DFT results

Formula  Symmetry  Functional  Result  observed
trigonal Be3WN4  P-3m1  r2SCAN meta-GGA  modulus of rigidity (G) 96 GPa; Young's modulus E 243 GPa  -
orthorhombic Y5AsS4  Immm  r2SCAN meta-GGA  modulus of rigidity (G) 52.4 GPa; Young's modulus E 133 GPa; Poisson's ratio 0.27; D_calc 4.93 g cm⁻³; bulk modulus of elasticity 95.2 GPa; universal elastic anisotropy (A_U) 1.6  -
orthorhombic Y3MnO7  C2221  r²SCAN+U  modulus of rigidity (G) 84.7 GPa; Young's modulus E 215 GPa; Poisson's ratio 0.27; D_calc 5.20 g cm⁻³; bulk modulus of elasticity 155 GPa; universal elastic anisotropy (A_U) 0.11  -
monoclinic HgC4N3H5Cl2  P21/m  r²SCAN+rVV10  modulus of rigidity (G) 6.5 GPa; Young's modulus E 17.3 GPa; Poisson's ratio 0.33; D_calc 3.37 g cm⁻³; bulk modulus of elasticity 16.8 GPa; universal elastic anisotropy (A_U) 2.9  -
hexagonal ordered Ba0.5Ca0.5As  P-6m2  r²SCAN+rVV10  modulus of rigidity (G) 26.3 GPa; Young's modulus E 65.8 GPa; Poisson's ratio 0.25; D_calc 4.37 g cm⁻³; bulk modulus of elasticity 44.1 GPa; universal elastic anisotropy (A_U) 0.12  -
orthorhombic Mg5Al2Sb6  Pbam  r²SCAN+rVV10  modulus of rigidity (G) 11.4 GPa; Young's modulus E 31.5 GPa; Poisson's ratio 0.39; D_calc 4.52 g cm⁻³; bulk modulus of elasticity 46.2 GPa; universal elastic anisotropy (A_U) 12  -
B19 AuCd  -  r2SCAN meta-GGA  modulus of rigidity (G) 18.0 GPa; Young's modulus E 51.1 GPa; Poisson's ratio 0.42; D_calc 13.7 g cm⁻³; bulk modulus of elasticity 101 GPa; universal elastic anisotropy (A_U) 4.8  AuCd (trigonal, P31m): density = 14.02 g/cm³ (298 K, X-ray density, X-ray diffraction)
CaLaGa2  Amm2  r2SCAN meta-GGA  modulus of rigidity (G) 28.6 GPa; Young's modulus E 71.4 GPa; Poisson's ratio 0.25; D_calc 4.85 g cm⁻³; bulk modulus of elasticity 47.1 GPa; universal elastic anisotropy (A_U) 0.52  -